{"formula": "ScSiB", "sg": "P-6m2", "case": "spin-orbit: if heavy", "xc": "r2SCAN meta-GGA", "r2SCAN resistivity of a square wire of width 8 nm at room temperature, including any spin-orbit correction [uOhm cm]": 53.8}
{"formula": "antiperovskite Sc3InN", "sg": "#221", "xc": "r2SCAN meta-GGA", "r2SCAN resistivity of a square wire of width 8 nm at room temperature, including any spin-orbit correction [uOhm cm]": 49.1, "τ_Drude (300 K, r2SCAN, SOC-corrected where applicable) [fs]": 25.9, "ρ_ph(77 K) from Ziman's formula (r2SCAN, with any SOC correction) [uOhm cm]": 1.60, "plasma frequency (r2SCAN, with any SOC correction) [eV]": 2.97, "temperature coefficient of the phonon-limited resistivity at room temperature (r2SCAN, with any spin-orbit correction) [% per K]": 0.423, "resistivity anisotropy ρ_max/ρ_min (r2SCAN, with any spin-orbit correction)": 1.00}
{"formula": "Ti4CN", "sg": "#14", "xc": "r2SCAN meta-GGA", "r2SCAN resistivity of a square wire of width 8 nm at room temperature, including any spin-orbit correction [uOhm cm]": 44.9, "τ_Drude (300 K, r2SCAN, SOC-corrected where applicable) [fs]": 13.5, "phonon contribution to the electrical resistivity at 77 K (Ziman formula) [uOhm cm]": 2.08, "plasma frequency (r2SCAN, with any SOC correction) [eV]": 3.50, "temperature coefficient of the phonon-limited resistivity at room temperature (r2SCAN, with any spin-orbit correction) [% per K]": 0.439, "resistivity anisotropy ρ_max/ρ_min (r2SCAN, with any spin-orbit correction)": 1.33}
{"formula": "ordered ScSe0.25S0.75", "sg": "#65", "xc": "r2SCAN meta-GGA", "r2SCAN resistivity of a square wire of width 8 nm at room temperature, including any spin-orbit correction [uOhm cm]": 46.4, "τ_Drude (300 K, r2SCAN, SOC-corrected where applicable) [fs]": 7.0, "ρ_ph(77 K) from Ziman's formula (r2SCAN, with any SOC correction) [uOhm cm]": 6.26, "plasma frequency (r2SCAN, with any SOC correction) [eV]": 4.03, "temperature coefficient of the phonon-limited resistivity at room temperature (r2SCAN, with any spin-orbit correction) [% per K]": 0.367, "resistivity anisotropy ρ_max/ρ_min": 1.78}